DFT results

At the rSCAN level, zinc-blende GaAs (space group F-43m) shows a computed band gap of 0.9 eV. In the lab, it shows a band gap of 1.42 eV (zincblende, 298 K).
At the hybrid DFT (HSE06) level, Rb2GaAlH4 (space group Pmma) shows a computed band gap of 1.4 eV.